Simulation summary

At the r²SCAN level, intermetallic CoCu15 in P-6m2 shows a volume of the unit cell of 183.5 Å³, a number of atoms in the cell of 16 and a volume per atom of 11.47 Å³. At the r2SCAN+U level, Ca7CuV8O16 in C2/m shows a volume of the unit cell of 727.7 Å³ and a number of atoms in the cell of 64. At the r²SCAN level, the yttrium scandium selenide YScSe3 in Cmcm shows a volume of the unit cell (Z = 4) of 473.6 Å³ and a volume per atom of 23.68 Å³. According to PET-OMat-S (machine-learned potential), SrMnBi2 in P4/nmm has a volume of the unit cell (8 atoms) of 242.1 Å³ and a volume per atom of 30.27 Å³. According to GGA-PBEsol, K2FeFCl4 in P4/mmm (remark: not the ground state) has a volume of the unit cell of 199.9 Å³ and a number of atoms in the cell of 8. According to optB88-vdW, AlB2-type holmium diboride has a volume of the unit cell of 35.76 Å³ and a number of formula units Z of 1. At the GGA-PBE level, MgZnGe2O6 in C2/c shows a volume of the unit cell of 465.9 Å³ and a number of formula units Z of 4. At the r²SCAN level, LaInOSe2 in P4/nmm shows a volume of the unit cell (Z = 2) of 230.4 Å³ and a volume per atom of 23.04 Å³. At the r2SCAN+rVV10 level, NaCaBr2Cl in Cmcm shows a volume of the unit cell (Z = 4) of 542.0 Å³ and a volume per atom of 27.10 Å³. According to GGA-PBEsol, H8N2ClF in F-43m has a volume of the unit cell (Z = 4) of 360.2 Å³. At the r²SCAN level, the calcium silver gold arsenide Ca2AgAuAs2 in Pmma shows a volume of the unit cell (Z = 2) of 269.0 Å³. According to PET-OMAD-S (machine-learned potential), GeSiN2O in Cm has a volume of the unit cell (10 atoms) of 129.5 Å³ and a volume per atom of 12.95 Å³. According to WC, RbNaZnF6 in P312 has a volume of the unit cell (Z = 1) of 160.5 Å³. According to MACE-MPA-0 (machine-learned potential), ThCr2Si2-type SrCo2Si2 in I4/mmm has a volume of the unit cell (10 atoms) of 168.0 Å³ and a volume per atom of 16.80 Å³. At the r2SCAN+D4 level, HgIF in Cmc21 shows a volume of the unit cell (Z = 4) of 332.5 Å³ and a volume per atom of 27.71 Å³. According to r²SCAN, K2MgGeO4 in I-4 has a volume of the unit cell of 246.9 Å³ and a number of formula units Z of 2. According to PET-OMat-S (machine-learned potential), copper thiophosphate in P-43m has a volume of the unit cell of 140.1 Å³ and a number of atoms in the cell of 8. According to DFT-LDA, boron triiodide in P63/m has a volume of the unit cell of 274.0 Å³ and a number of formula units Z of 2. At the r²SCAN level, intermetallic Ba2CuZn in P63/mmc shows a volume of the unit cell of 303.9 Å³, a number of formula units Z of 2 and a volume per atom of 37.98 Å³. At the GGA-PBEsol level, intermetallic Th3Sc in Pm-3m shows a volume of the unit cell of 116.2 Å³ and a number of formula units Z of 1. At the PET-OMat-S (machine-learned potential) level, the indium aluminum arsenide In2Al3As5 in R3m shows a volume of the unit cell (hexagonal axes) of 775.4 Å³ and a number of formula units Z of 3. At the r2SCAN+rVV10 level, magnesium tellurite in P1 shows a volume of the unit cell (10 atoms) of 151.6 Å³. According to r2SCANh, the barium lead molybdenum oxide Ba23PbMo8O48 in P1 has a volume of the unit cell (Z = 1) of 1318 Å³. According to DFT-LDA, PbGeBr4 in C2/m has a volume of the unit cell (Z = 2) of 356.7 Å³.